Computed values

With DFT-PBEsol, we obtain for BeSiSb2 (space group Amm2) an atomic volume of 24.3 Å^3/atom.
Calculations on InTaS4 (space group P1) with r2SCAN+rVV10 yield an atomic volume of 22.6 Å^3/atom.